Computed values

Within Boltzmann transport at a constant relaxation time (r2SCAN's bands fitted to HSE06's, with spin-orbit coupling), CaCdO2 (R-3m) (temperature: 600, bands: hse06, doping: 21) is found to have a p-type power factor maximised over carrier concentration at 600 K for a 10 fs scattering time of 108.8 μW/(cm K²), a maximum p-type power factor along the best axis at 600 K (τ = 10 fs) of 113.4 μW/(cm K²) and a peak σS² along the most favourable axis relative to σS² along the least favourable axis at equal p-type doping (600 K) of 1.1.